Calculated properties

With r2SCAN meta-GGA, we obtain for the 193Ir Mössbauer spectrum of Ta14NbIr (Cmmm) an isomer shift against Ir metal (Ir) of 1.20 mm/s.

Calculations on the 193Ir Mössbauer parameters of Ca3IrIn3Ge2 (P-62m) with r2SCAN meta-GGA yield an isomer shift against Ir metal (Ir) of -0.08 mm/s.

Calculations on the 193Ir Mössbauer parameters of K3Rh2IrSe6 (C2/m) with r2SCAN meta-GGA yield an isomer shift against Ir metal (Ir) of -1.05 mm/s.

With r2SCAN meta-GGA, we obtain for the 193Ir Mössbauer parameters of Na3Ag2IrO6 (C2/m) an isomer shift against Ir metal (Ir) of 0.74 mm/s.